Computed values

SrLaBi (P4/nmm) was studied in r2SCAN+rVV10, where its energy above hull equals 35 meV/atom, its cohesive energy equals 3.83 eV/atom, its states at Fermi level equals 0.54 per eV per atom, its unenhanced Sommerfeld coefficient equals 3.84 mJ/(mol K²), its density equals 6.68 g/cm³ and its formation energy with spin-orbit coupling equals -0.901 eV/atom.
LaNiCu (P-6m2) was studied in r²SCAN, where its energy above hull equals 18 meV/atom, its cohesive energy equals 4.38 eV/atom, its states at Fermi level equals 0.65 per eV per atom, its unenhanced Sommerfeld coefficient equals 4.56 mJ/(mol K²) and its density equals 7.29 g/cm³.
Within r²SCAN, Y6AuSe3S2 (C2/m) is found to have an energy above hull of 0.0 meV/atom, a cohesive energy of 5.41 eV/atom, a states at Fermi level of 0.35 per eV per atom, an unenhanced Sommerfeld coefficient of 9.8 mJ/(mol K²), a density of 6.07 g/cm³ and a formation energy with spin-orbit coupling of -1.956 eV/atom.
Zn13Al16 (I-43m) was studied in r²SCAN, where its energy above hull equals 96 meV/atom, its cohesive energy equals 2.55 eV/atom, its states at Fermi level equals 0.29 per eV per atom, its unenhanced Sommerfeld coefficient equals 19.7 mJ/(mol K²) and its density equals 4.62 g/cm³.